Calculated properties

A Ca–N defect pair (Ca_Hf–N_O) in monoclinic hafnium oxide in No. 14 was studied in hybrid DFT (HSE06), where its binding energy (Fermi energy at mid-gap, energy cost of separating the pair) equals -0.79 eV and its binding energy (Fermi energy at the conduction band edge, energy cost of separating the pair) equals -0.79 eV.
A C–Ga defect pair (C_O–Ga_i) in β-gallium oxide in No. 12 was studied in DFT (r2SCAN), where its binding energy ((C_O-Ga_i)³⁺ formed from C_O⁰ + Ga_i³⁺, energy cost of separating the pair) equals 0.29 eV and its binding energy ((C_O-Ga_i)¹⁺ formed from C_O⁰ + Ga_i¹⁺, energy cost of separating the pair) equals 3.48 eV.
A Mg–vacancy defect pair (Mg_In–V_In) in bixbyite indium oxide was studied in PBE0 (remark: Mg_In–v_In(+2) can rearrange into a lower defect; the host may rearrange around Mg_In–v_In(+2); v_In(+2) can rearrange into a lower defect; the host may rearrange around v_In(+2)), where its binding energy ((Mg_In-V_In)²⁺ formed from Mg_In⁰ + V_In²⁺, energy cost of separating the pair) equals 1.01 eV.
Within hybrid DFT (HSE06), a B–Sb defect pair (B_Si–Sb_Si) in silicon is found to have a binding energy (Fermi energy at the valence band edge, energy cost of separating the pair) of 0.56 eV, a binding energy (Fermi energy at mid-gap, energy cost of separating the pair) of 0.56 eV, a binding energy (Fermi energy at the conduction band edge, energy cost of separating the pair) of 0.56 eV and a binding energy (neutral pair from neutral constituents, energy cost of separating the pair) of 1.71 eV.
A F–W defect pair (F_O–W_In) in IGZO in No. 10 (an ordered alloy) was studied in DFT (r2SCAN) (remark: F_O–W_In(+4) may not be converged; W_In(+3) may not be converged), where its binding energy ((F_O-W_In)⁴⁺ formed from F_O¹⁺ + W_In³⁺, energy cost of separating the pair) equals -0.90 eV.
Within PBE0, a Mg–Y defect pair (Mg_Hf–Y_Zr) in ordered Hf0.5Zr0.5O2 in No. 7 (an ordered alloy) (remark: the host may rearrange around Mg_Hf(0)) is found to have a binding energy ((Mg_Hf-Y_Zr)¹⁻ formed from Mg_Hf⁰ + Y_Zr¹⁻, energy cost of separating the pair) of 0.37 eV.
Within hybrid DFT (HSE06), Ca on Al's site next to a vacancy of Al in wurtzite AlN in P63mc (remark: Ca_Al–v_Al(+2) can rearrange into a lower defect; the host may rearrange around Ca_Al–v_Al(+2); Ca_Al–v_Al can rearrange into a lower defect; v_Al can rearrange into a lower defect) is found to have a binding energy (Fermi energy at the valence band edge, energy cost of separating the pair) of 2.07 eV.
Within PBE0, a N–N defect pair (N_O–N_O) in monoclinic zirconia in No. 14 (remark: N_O–N_O(+6) may not be converged) is found to have a binding energy ((N_O-N_O)⁶⁺ formed from N_O²⁺ + N_O⁴⁺, energy cost of separating the pair) of 1.64 eV.